Cs2FeCdC6N6 in Fm-3m, no. 225, biaxially strained by +2.4% in the (001) plane, cell otherwise fixed by PBE -> calculated band gap 3.71 eV
Ti3Pt in Pm-3n by r2SCAN -> largest atomic moment 0.43 μB, size of the spin polarisation at Fermi level 3 %